Computed values

At the r²SCAN level, orthorhombic Hf2Zr3In3 [Immm, No. 71] shows a cell volume (16 atoms) of 353.1 Å³. At the GGA-PBEsol level, orthorhombic TaNbV [Imma, No. 74] shows a conventional cell volume of 196.3 Å³ and a number of formula units Z of 4. At the GGA-PBEsol level, orthorhombic CoFe2Ni5 [Cmmm, No. 65] shows a volume of the conventional unit cell (Z = 2) of 169.4 Å³. According to r²SCAN, Na4Be4As3P [Imm2] has a unit-cell volume of 438.2 Å³ and a number of atoms in the cell of 24. According to r²SCAN+D3(BJ)-ATM, monoclinic LiCuGa2SeS3 [Cm, No. 8] has a volume of the unit cell (Z = 2) of 312.6 Å³. According to SevenNet-l3i5+D3(BJ) (machine-learned potential), LiNbO3-type MgSiO3 has a unit cell volume (hexagonal axes, Z = 6) of 252.9 Å³. At the r²SCAN level, La(HCO2)3 [R3m] shows a unit-cell volume (hexagonal axes) of 415.7 Å³, a number of atoms in the cell of 39 and a volume per atom of 10.66 Å³. At the HSE level, tetragonal Pt2CuAl3 [P4/mmm, No. 123] shows a cell volume of 84.34 Å³ and a number of atoms in the cell of 6. At the MS0 level, Na2TaVS4 [P-6m2] shows a cell volume V (Z = 1) of 135.9 Å³. At the RPBE level, elpasolite Cs2NaYBr6 [Fm-3m, No. 225] shows a cell volume V of 1626 Å³ and a number of atoms in the cell of 40. According to PBE+D3(BJ), orthorhombic As [Cmce, No. 64] has a unit cell volume (8 atoms) of 173.8 Å³. According to r²SCAN, cubic CdGa3Sb4 [P-43m, No. 215] has a volume of the unit cell (8 atoms) of 240.4 Å³. According to rev-vdW-DF2, hexagonal GeSb4Te7 [P-3m1, No. 164] has a unit cell volume of 379.4 Å³ and a number of atoms in the cell of 12. At the HSEsol level, ZnIn2Te4 [I-4] shows a unit cell volume of 459.5 Å³ and a number of formula units Z of 2. At the SevenNet-l3i5 (machine-learned potential) level, hexagonal Ca3Ta2O3S4 [P63, No. 173] shows a volume of the conventional unit cell of 453.3 Å³, a number of formula units Z of 2 and a volume per atom of 18.89 Å³. According to r²SCAN+D4, (P3N3Br6)(Br2) [Cm] has a volume of the unit cell (Z = 2) of 812.3 Å³. At the r²SCAN level, orthorhombic Ni3Au2AgPb2 [Amm2, No. 38] shows a conventional cell volume of 294.0 Å³ and a number of formula units Z of 2. According to GGA-PBEsol, tetragonal Li6GeWS8 [P-42m, No. 111] has a volume of the conventional unit cell of 426.0 Å³ and a number of atoms in the cell of 16. According to r²SCAN, trigonal In2Ga2As3Bi [P3m1, No. 156] has a cell volume of 222.9 Å³, a number of formula units Z of 1 and a volume per atom of 27.86 Å³. At the LDA level, YInN2 [R-3m] shows a unit cell volume (hexagonal axes) of 156.1 Å³ and a number of atoms in the cell of 12. At the LDA level, tetragonal TiAlC2 [P4/mmm, No. 123] shows a unit cell volume (4 atoms) of 38.43 Å³. At the LDA level, tetragonal MnCrAl [P4/nmm, No. 129] shows a unit cell volume (6 atoms) of 68.49 Å³. At the r²SCAN+U level, tetragonal Sr2La2MgMnO8 [P4/mmm, No. 123] shows a volume of the conventional unit cell of 183.8 Å³ and a number of atoms in the cell of 14. According to r²SCAN, inverse perovskite LiSrH3 [Pm-3m, No. 221] has a cell volume V of 54.65 Å³ and a number of atoms in the cell of 5.